First-principles data

* alpha-MoB2 in P6/mmm: r²SCAN heat of formation -0.27 eV/atom [expt.: formation enthalpy = -96.2 kJ/mol (hexagonal, 298 K)]
* RhScSb in F-43m: PBEsol heat of formation -0.96 eV/atom
* UBiO<sub>4</sub> in R-3m: r2SCAN+rVV10 heat of formation -2.67 eV/atom
* AlCuAg<sub>2</sub> in I-4m2: r²SCAN heat of formation -0.02 eV/atom